Simulation summary

Compound & Space group & Functional & Result \\
\hline
ZrTi₃Ru₂ & P4/mmm, #123 & r²SCAN & lightness in the CIE L*a*b* color space 80; CIELAB a* 3; colour coordinate b* 0.00; CIELAB chroma C* 3 \\
Pt₃SnS & Pm3̄m, #221 & r²SCAN & mean atomic volume 19.2 Å³/atom \\
Hf₂Ni₉Al & P4/mmm, #123 & r²SCAN & Hf 5d partial density of states at the Fermi level per eV per Hf atom 0.085; Ni 3d partial density of states at the Fermi level per eV per Ni atom 0.44; Al 3p partial density of states at the Fermi level per eV per Al atom 0.069 \\
Au2InSn & R3m & GGA-PBEsol & mean density of states in a window of roughly ±0.2 eV centred on EF 0.389 states/eV per atom; C11 80.11 GPa; C12 80.63 GPa; C13 81.02 GPa; C33 89.71 GPa; C44 23.00 GPa \\